Calculated properties

Zr₂SBr₂ (space group R3̄m) by r2SCAN+rVV10 => unit cell volume (hexagonal axes, 15 atoms) 346.5 Å³, volume per atom 23.10 Å³
Cs₄RhPtF₁₂ (space group P3̄m1) by PBE => unit cell volume (18 atoms) 365.0 Å³
Ca2Ag6AlGa3 (space group P-6m2) by PBEsol => unit cell volume 231.5 Å³, number of formula units Z 1
CaCuBi (space group P6₃mc) by r²SCAN (remark: doubtful: it relaxed to a cell whose proportions differ from the given one's by over 8%) => unit cell volume (6 atoms) 149.3 Å³, volume per atom 24.89 Å³
Al₆PAs₂Sb₃ (space group P3m1) by PET-MAD-S 1.6 (machine-learned potential) => unit cell volume 308.4 Å³, number of formula units Z 1, volume per atom 25.70 Å³
Heusler Ni₂TaAl by RPBE => unit cell volume (16 atoms) 219.0 Å³, volume per atom 13.69 Å³
WC-type ZrSe (space group P6̄m2) by PBEsol => unit cell volume (Z = 1) 38.83 Å³, volume per atom 19.42 Å³
cubic SrF₂ (space group Fm3̄m) by PET-OMat-S (machine-learned potential) => unit cell volume 201.8 Å³, number of atoms in the cell 12
triclinic ZnMoO₄ by r2SCAN0 => unit cell volume 511.2 Å³, number of atoms in the cell 36
CaLaFeSnO₆ (space group Pc) by r2SCAN+U => unit cell volume 248.6 Å³, number of atoms in the cell 20
Hf₃Zr₅N₈ (space group P6̄m2) by r²SCAN => unit cell volume 189.7 Å³, number of formula units Z 1
CuAlGe (space group F4̄3m) by PBEsol => unit cell volume 189.2 Å³, number of atoms in the cell 12
AuC₆F₅ (space group Cmcm) by HSE06+D3 => unit cell volume (Z = 4) 649.6 Å³, volume per atom 13.53 Å³
AlB3N4 (space group Imm2) by PBE+D4 => unit cell volume 155.9 Å³, number of atoms in the cell 16
Ta₂W₅ (space group R3̄m) by OFR2 => unit cell volume (hexagonal axes, 21 atoms) 340.8 Å³
TbBO3 (space group C2/c) by r²SCAN => unit cell volume (60 atoms) 660.6 Å³, volume per atom 11.01 Å³
HAuO₂ (space group Pmn2₁) by PET-MAD-S 1.6 (machine-learned potential) (remark: doubtful: the cell's symmetry or starting geometry may have kept it from a lower structure) => unit cell volume (8 atoms) 80.53 Å³
SbSI (space group P2₁/m) by PBE+D3(BJ) => unit cell volume (Z = 4) 379.9 Å³
Mg2Si2SbPAs2 (space group P1) by HSE06 => unit cell volume 385.2 Å³, number of formula units Z 2
CeNi2Al3 (space group P6/mmm) by optB86b-vdW => unit cell volume 96.48 Å³, number of formula units Z 1
LiK₂AgO₂ (space group I4/mmm) by PBEsol => unit cell volume (Z = 2) 231.1 Å³, volume per atom 19.26 Å³
Ba₂BiSbO₆ (space group C2/m) by HSE06 => unit cell volume 312.3 Å³, number of atoms in the cell 20, volume per atom 15.62 Å³
Ca₃Ag₃As₂P (space group P6̄2m) by RPBE => unit cell volume 201.0 Å³, number of formula units Z 1
InGa₂AlP₄ (space group Cm) by PBEsol => unit cell volume 342.8 Å³, number of formula units Z 2
GaAlO₃ (space group R3̄) by PBEsol => unit cell volume (hexagonal axes) 274.5 Å³, number of formula units Z 6, volume per atom 9.149 Å³
La₂SnN₂S₂ (space group P6̄m2) by PET-MAD-S 1.6 (machine-learned potential) => unit cell volume 143.2 Å³, number of formula units Z 1, volume per atom 20.46 Å³
NiCuAl (space group Cmcm) by r²SCAN => unit cell volume (Z = 4) 139.8 Å³
LaCo2B2 (space group Fddd) by PBEsol => unit cell volume 501.6 Å³, number of formula units Z 8, volume per atom 12.54 Å³
ordered PbSe₀.₅S₀.₅ (space group P4/mmm) by r2SCAN+rVV10 => unit cell volume 110.0 Å³, number of atoms in the cell 4, volume per atom 27.50 Å³
HfWB4 (space group Immm) by r²SCAN => unit cell volume (Z = 2) 110.6 Å³, volume per atom 9.220 Å³
PtMoO₅ (space group P2₁/c) by r2SCAN+rVV10 => unit cell volume (Z = 4) 316.4 Å³
Li₅ZrNAs₂ (space group P4/mmm) by MACE-MPA-0 (machine-learned potential) => unit cell volume (Z = 1) 136.4 Å³